tetragonal AgZnIn4 (P4/nbm, #125) by DFT (r2SCAN) => ΔH_f 0.0 eV/atom
BeZn2Se2Te (P3m1) by hybrid DFT (HSE06) => ΔH_f -0.8 eV/atom